Compound & Space group & Theory & Remark & Result \\
\hline
CaSi/InGaP2 (001) & - & r2SCAN with HSE06 band edges & this method failed a lab check: a barrier's change between two contacts on one III–V crystal; this method failed a lab check: a barrier's change between two nitrides or other such compounds on Si or Ge & n-type barrier height 0.36 eV; p-type barrier height 1.37 eV \\
AgMn2PaO6 (silver manganese protactinium oxide) & R3, no. 146 & r2SCAN+U & - & total magnetic moment per atom 0.80 μ_B/atom \\
Cu3Ag & P21/m & r2SCAN & - & real part of the dielectric function at 633 nm -11; imaginary permittivity ε″ at 633 nm 7.5 \\
SrScRhS4 (strontium scandium rhodium sulfide) & Pnma, no. 62 & r2SCAN & - & ρ 4.33 g/cc; signed distance to the hull of all other phases (positive above) 42 meV per atom; energy of cohesion 4.99 eV atom⁻¹ \\